With r2SCAN+rVV10 and r2SCAN, we obtain for C2H3InO5 (space group I-42d) an electron Frohlich coupling of 6.66, a hole Frohlich coupling of 6.12 and a mean longitudinal polar phonon of 44 meV.